According to r²SCAN+SOC, a neutral Sn interstitial in NiAu4Cu3Sn4 in Pmmm (24-atom cell, from the pure elements) (remark: doubtful: it includes the strain energy of another functional's geometry) has a defect formation energy of 2.41 eV.

According to r²SCAN+D4, a neutral In vacancy (site 4 of 4) in CaCu4In8 in C2/m (26-atom cell, from the pure elements) has a defect formation energy of -0.05 eV.

At the HSE06 level, a neutral H interstitial defect in Tl$_3$OAt in P6$_3$/mmc, No. 194 (30 atoms per supercell, pure elements as reference) (remark: doubtful: it includes the strain energy of another functional's geometry) shows a defect formation energy of 2.14 eV.

According to r2SCAN, a neutral O vacancy in In$_2$Cu$_2$O$_5$ in Pna2$_1$, No. 33 (under O-rich growth conditions, 4a site at x = 0.12, y = 0.19, z = 0.55) has a defect formation energy of 3.09 eV.

According to HSE06, a neutral C interstitial in RuRhPt6 in P4/mmm (32-atom cell, from the pure elements) (remark: doubtful: it includes the strain energy of another functional's geometry) has a defect formation energy of 1.22 eV.

At the HSE06 level, a neutral Ge vacancy in Ti$_5$Ge$_2$Sb in I4/mcm, No. 140 (32 atoms per supercell, pure elements as reference) (remark: doubtful: it includes the strain energy of another functional's geometry) shows a defect formation energy of 3.49 eV.

According to SCAN+rVV10, a neutral Se-on-S antisite (site 2 of 3) in Pb7S3Se4 in Cm (42-atom cell, from the pure elements) (remark: doubtful: it includes the strain energy of another functional's geometry) has a defect formation energy of 0.09 eV.

According to MACE-MPA-0 (machine-learned potential), a neutral Zn-on-Cd antisite (next to 4 S) in ordered Cd$_{0.25}$Zn$_{0.75}$S$_{0.75}$Se$_{0.25}$ in P3m1, No. 156 (48 atoms per supercell, pure elements as reference) has a defect formation energy of -0.48 eV.

According to HSE06, a neutral Sn-on-Ge antisite in SnGeTe3 in P-31m (30-atom cell, from the pure elements) (remark: doubtful: it includes the strain energy of another functional's geometry) has a defect formation energy of 0.06 eV.

At the PBEsol level, a neutral Sn interstitial in Ba2TiSnO6 in Amm2 (30-atom cell, from the pure elements) shows a defect formation energy of 8.92 eV.

According to r2SCAN, a neutral P vacancy in SrNi2P2 in I4/mmm (P-rich) has a defect formation energy of 2.13 eV.

According to HSE06, a neutral Ba-on-Pb antisite in PbBaCl$_4$ in P4/mmm, No. 123 (24 atoms per supercell, pure elements as reference) (remark: doubtful: it includes the strain energy of another functional's geometry) has a defect formation energy of -4.67 eV.

According to LDA, a neutral Al vacancy in In2AlP3 in C2221 (24-atom cell, from the pure elements) (remark: doubtful: it includes the strain energy of another functional's geometry) has a defect formation energy of 5.02 eV.

According to rVV10, a neutral Br self-interstitial in PbBrI in R$\bar{3}$m, No. 166 (24 atoms per supercell, pure elements as reference) has a defect formation energy of 0.40 eV.

At the r²SCAN+rVV10 level, a neutral F vacancy in CaSb$_2$F$_8$ in C2/m, No. 12 (4i site at (0.39, 0, 0.08), F-rich conditions) shows a defect formation energy of 4.95 eV.

According to r2SCAN, a neutral O vacancy in Ti$_3$O in P312, No. 149 (2g site at (0, 0, 0.33), under O-rich conditions) has a defect formation energy of 6.00 eV.

At the r²SCAN+rVV10 level, a neutral Ba vacancy in Ba6Te5 in C2/m (site 8j at 0.25 0.17 0.25, Ba-rich) shows a defect formation energy of 2.15 eV.

At the r2SCAN level, a neutral Ni vacancy in Ni$_2$LaAsN in Cmcm, No. 63 (Ni-rich) shows a defect formation energy of 0.90 eV.

At the r2SCAN level, a neutral C vacancy in AlV$_2$C MAX phase (C-rich) shows a defect formation energy of 2.54 eV.

At the r²SCAN+rVV10 level, a neutral S vacancy in BaS2 in C2/c (S-rich) shows a defect formation energy of 0.91 eV.

At the HSE06 level, a neutral Te-on-Ga antisite in GaIn$_2$Te$_2$Se in I4mm, No. 107 (30 atoms per supercell, pure elements as reference) (remark: doubtful: it includes the strain energy of another functional's geometry) shows a defect formation energy of 0.81 eV.

At the r2SCAN level, a neutral Co vacancy in NiCo$_7$Si$_{16}$ in Fm$\bar{3}$m, No. 225 (under Co-rich growth conditions, 4a site at x = 0, y = 0, z = 0) shows a defect formation energy of 2.03 eV.

According to r2SCAN, a neutral Cs vacancy in ordered Cs$_{0.5}$K$_{0.5}$NaTe in P4mm, No. 99 (24 atoms per supercell, pure elements as reference) has a defect formation energy of 3.15 eV.

According to r2SCAN, a neutral N vacancy in Al6C3N2 in R-3m (N-rich) has a defect formation energy of 4.59 eV.